{"formula": "RbLi4NbO5", "sg": "#2", "xc": "r²SCAN", "ΔE(VB1–VB2) [eV]": 0.02}
{"formula": "ordered Mg0.25Zn0.75O", "sg": "#8", "case": "V_{O} defect, Wyck. 2a, frac. coords. 0.31 0 0.3", "xc": "HSE", "remark": "further charges may be stable", "(2+/0) level relative to the valence band maximum [eV]": 1.74, "(2+/0) level's depth below the conduction band minimum [eV]": 1.34}